Computed values

r2SCAN with the coupling to phonons gives Y6Al2BC (space group Fm-3m, No. 225) (spin-orbit: if heavy) a Sommerfeld coefficient γ in r2SCAN, with any correction for spin-orbit coupling of 26.01 mJ/(mol K²).